DFT results

Calculations on Zn2CaLi (F-43m) with RPBE yield a volume of the conventional unit cell of 303.3 Å³ and a number of atoms in the cell of 16.
With PBEsol, we obtain for Lu2Ge2O5 (P-3m1) a volume of the conventional unit cell (9 atoms) of 132.5 Å³.
With r²SCAN+rVV10, we obtain for CsScTeSe (P21/m) a volume of the unit cell of 256.7 Å³, a number of formula units Z of 2 and a volume per atom of 32.09 Å³.
With LDA, we obtain for B2 TiZn (Pm-3m) a cell volume of 28.68 Å³, a number of formula units Z of 1 and a volume per atom of 14.34 Å³.
Calculations on BiAgCa (P4/nmm) with WC yield a unit-cell volume of 156.5 Å³ and a number of formula units Z of 2.
With PET-OMAD-S (machine-learned potential), we obtain for Al4PAs3 (Pm) a unit cell volume of 178.0 Å³ and a number of formula units Z of 1.
Calculations on Cr4AlZnS8 (F-43m) with r2SCAN yield a unit cell volume of 1004 Å³ and a number of atoms in the cell of 56.
Calculations on TaUN2 (P63/mmc) with r2SCAN yield a conventional cell volume of 98.96 Å³, a number of atoms in the cell of 8 and a volume per atom of 12.37 Å³.
With r²SCAN+rVV10, we obtain for BeAl2Sn2N4 (Pmc21) a volume of the unit cell (Z = 8) of 919.4 Å³.
Calculations on La4InAgS8 (F-43m) with r2SCAN yield a unit-cell volume of 1611 Å³ and a number of atoms in the cell of 56.
Calculations on CuInGe2P4 (I-4) with r²SCAN+rVV10 yield a unit cell volume of 326.4 Å³ and a number of atoms in the cell of 16.
With LDA, we obtain for hexagonal close-packed Re a volume of the conventional unit cell of 28.67 Å³ and a number of atoms in the cell of 2.
Calculations on W2Mo2Si7Ge (I4mm) with HSE06 yield a volume of the conventional unit cell (24 atoms) of 323.8 Å³ and a volume per atom of 13.49 Å³.
Calculations on CS2 (Pa-3) with vdW-DF2 yield a volume of the conventional unit cell of 338.8 Å³ and a number of atoms in the cell of 12.
With r2SCAN, we obtain for TmCu2In (Fm-3m) a cell volume (16 atoms) of 282.6 Å³.
Calculations on MnP-type FeAs with PET-OMat-S (machine-learned potential) yield a conventional cell volume (8 atoms) of 106.9 Å³.
Calculations on Cu2ZrSc (P4/mmm) with r2SCAN yield a unit cell volume (4 atoms) of 68.56 Å³.
With PET-OMat-S (machine-learned potential), we obtain for CrMoSr2O6 (P4/mmm) (remark: not the ground state) a unit cell volume (10 atoms) of 126.8 Å³.
Calculations on Ti5NbC6 (P-3m1) with HSE06 yield a cell volume of 121.9 Å³ and a number of atoms in the cell of 12.
With PBE+D3(BJ), we obtain for Zn3S2Se (C222) a unit cell volume (Z = 2) of 220.9 Å³.
Calculations on CoMgC (P3m1) with r2SCAN yield a unit cell volume (Z = 24) of 985.0 Å³.
Calculations on SnAlAuSe4 (I-4) with r2SCAN yield a unit cell volume (14 atoms) of 373.0 Å³.
Calculations on AgMoFr2Cl6 (Fm-3m) with PBEsol yield a unit-cell volume of 1086 Å³ and a number of formula units Z of 4.
With PBEsol, we obtain for Ga2CdZnCu2S6 (P1) a unit cell volume of 232.7 Å³ and a number of formula units Z of 1.
Calculations on MnLi5OF5 (P-6m2) with r²SCAN+U yield a volume of the unit cell (Z = 1) of 123.7 Å³ and a volume per atom of 10.31 Å³.
Calculations on Zn2Mg2Si4P5N3 (P1) with PBE yield a unit cell volume of 258.8 Å³ and a number of atoms in the cell of 16.
With PBEsol, we obtain for RhNiCo8Ir2 (C2) a volume of the unit cell of 273.4 Å³ and a number of atoms in the cell of 24.
Calculations on CSi3 (P3m1) with PBE yield a volume of the conventional unit cell (4 atoms) of 59.33 Å³.
Calculations on VTl3Se4 (I-43m) with revTPSS yield a volume of the unit cell (Z = 2) of 464.2 Å³ and a volume per atom of 29.01 Å³.
Calculations on Pd2CoFe2 (I4mm) with PET-OMat-S (machine-learned potential) yield a unit cell volume of 131.8 Å³, a number of atoms in the cell of 10 and a volume per atom of 13.18 Å³.
With PET-MAD-S 1.6 (machine-learned potential), we obtain for ZnPbSSe (P63mc) a volume of the unit cell of 226.3 Å³ and a number of formula units Z of 2.
With r²SCAN+U, we obtain for NbFe2NaO6 (R3) a cell volume (hexagonal axes, 30 atoms) of 331.2 Å³.